Computed values

At the r²SCAN+rVV10 level, Ag4IBrCl2 (I-4) shows a cell volume of 461.9 Å³, a number of atoms in the cell of 16 and a volume per atom of 28.87 Å³. At the r2SCAN level, Ni1 Ti2 V3 (R-3m) shows a unit cell volume (hexagonal axes, 18 atoms) of 253.4 Å³.